DFT results

Ba3In2Te2S4 (space group Imm2) / r²SCAN / magnetic moment per formula unit: 0.00 μB
B2 RhFe (space group Pm-3m, no. 221) / HSE / total moment μ_tot: 4.59 μB per formula unit
BiOF (space group R-3m, no. 166) / r²SCAN / total spin moment: 0.00 μB per formula unit
Hf2NbC2 (space group C2/c) / r²SCAN / total magnetic moment: 0.00 μB per formula unit
ZrAm6O12 (space group R-3, no. 148) / r²SCAN / magnetic moment: 34.00 μB/formula unit
Ir6MnW5 (space group Immm, no. 71) / r²SCAN / magnetic moment: 0.00 μB/formula unit
Mn4Se3S (space group P-43m, no. 215) / GAM (remark: not the ground state) / total moment μ_tot: 20.0 μB per formula unit
Cu3Co2Ni (space group P-3m1) / GGA-PBE (remark: another spin order may be lower) / total spin moment per formula unit: 3.41 μB
GaPt2Fe (space group I4/mmm, no. 139) / vdW-DF-C09 / net moment: 3.27 μB/formula unit
ZrCr2Pd9 (space group P4/mmm) / PBEsol+SOC (remark: another spin order may be lower) / total spin moment: 5.60 μB per formula unit
FeSbTe (space group P21/c) / r²SCAN / total spin moment: 0.00 μB/formula unit
β-AlCo / RPBE / magnetic moment: 0.00 μB per formula unit
Pt7Mn (space group I4/mmm, no. 139) / GGA-PBEsol / magnetic moment: 0.00 μB per formula unit
Ta6Mg3O11 (space group P-3m1, no. 164) / r2SCAN+rVV10 / total spin moment: 0.00 μB per formula unit
CuTa4Se8 (space group F-43m) / r2SCAN+rVV10 / total magnetic moment: 0.97 μB per formula unit
Rh5MnMg2B2 (space group P4/mbm, no. 127) / r²SCAN / net moment: 0.00 μB/formula unit